crystal & space group & functional & result \\
\hline
LuVO3 & Pnma & r2SCANh & total magnetic moment per formula unit 2.0 μ_B \\
yttrium monotelluride & P-6m2 & DFT-PBEsol & magnetic moment 0.69 μB/formula unit \\
Mn7FeO10Cl3 & Fm-3m & r2SCAN+U & magnetic moment per formula unit 19.00 μB \\
Cs3BAs2 & P2_1/c & r2SCAN+rVV10 & magnetic moment 0.00 μB/formula unit \\